Computed values

Calculations on Sr5Ir2Zn5 [C2/m] with r2SCAN meta-GGA yield a 44 component of the elastic stiffness tensor in Voigt notation of 20.3 GPa, a 55 component of the elastic stiffness tensor in Voigt notation of 14.3 GPa, a 66 component of the elastic stiffness tensor in Voigt notation of 21.6 GPa, a 15 component of the elastic stiffness tensor in Voigt notation of 1.0 GPa, a 25 component of the elastic stiffness tensor in Voigt notation of 6.1 GPa and a 35 component of the elastic stiffness tensor in Voigt notation of 1.1 GPa. With r2SCAN+U, we obtain for Fe2Ti2O7 [Cc] a maximum magnetic moment on an individual atom of 3.95 μB, a magnetization of 0.00 T and a min(E_non-FM) − E_FM of -122 meV per magnetic atom. Calculations on Immm V3B4(001) on Cmcm V2B3(010) with r2SCAN+rVV10 yield an interfacial work of separation of 8.18 J m-2, a shortest interatomic distance across the interface of 2.31 angstrom and a work function difference (V3B4 minus V2B3) of -0.0496 eV. Calculations on elemental manganese [R3c] with r2SCAN meta-GGA yield a manganese 3d occupation number per atom of 5.6 and a centre of gravity of the occupied Mn 3d states with respect to the Fermi energy of -3.24 eV. Calculations on Cs2Sr2BiSb [P4mm] with r2SCAN+rVV10 yield an antimony 5s occupation number per atom of 1.8, an occupied Sb 5s band centre relative to the VBM of -7.44 eV, an antimony 5p occupation number per atom of 4.9 and an occupied Sb 5p band centre relative to the VBM of -0.57 eV. Calculations on Ca3GaAlSn2 [Imm2] with r2SCAN meta-GGA yield a plasma frequency of 2.62 eV, a Fermi-surface rms average of v_F of 5.30 ×10⁵ m/s, a ρλ of 39.6 ×10⁻¹⁶ Ω m², a minimum plasma frequency of 1.25 eV, a highest plasma frequency ω_p in any direction of 3.09 eV and a ρλ product along the best axis of 25.5 ×10⁻¹⁶ Ω m². With r2SCAN meta-GGA, we obtain for Mn2PtAg [F222] a near-Fermi-level density of states (DOS, window half-width ≈ 0.4 eV) of 0.411 states/eV per atom, a spin polarization near E_F of -34.29 % and a max. atomic spin moment m_s of 4.226 μB. Calculations on BaPd2Sb2 [I4/mmm] with r2SCAN+rVV10 yield a magnitude of the Pd quadrupole coupling constant of 18.1 MHz, a highest pure quadrupole resonance frequency of palladium of 5.43 MHz, an electric field gradient V_zz at Sb of 21.5 ×10²¹ V/m², a Sb quadrupolar asymmetry parameter η_Q of 0.00, a magnitude of the Sb quadrupole coupling constant of 283 MHz and a highest pure quadrupole resonance frequency of antimony of 84.9 MHz. With r2SCAN shifted to the HSE06 gap + spin-orbit coupling, we obtain for K2Ge3Te5 [C2/m] an α at 589 nm (direct transitions only) of 21 per μm and a theoretical maximum power conversion efficiency of a 0.5 μm thick solar cell from direct absorption of 4.2 %. With WC, we obtain for CrRu3Al2 [Cmmm] a calculated E_g of 0.0 eV. Calculations on MgMnV(PO4)2F2 [P1] with r2SCAN+U yield a hull distance of 61 meV per atom and a crystallographic density D_x of 3.26 g/cm³. With r2SCAN meta-GGA, we obtain for Ca3Co2Ga9 [Immm] a Ca 3d PDOS at E_F (states/eV/Ca atom) of 0.22, a Co 3d PDOS at E_F (states/eV/Co atom) of 1.05, a Ga 4s PDOS at E_F (states/eV/Ga atom) of 0.021 and a Ga 4p PDOS at E_F (states/eV/Ga atom) of 0.18.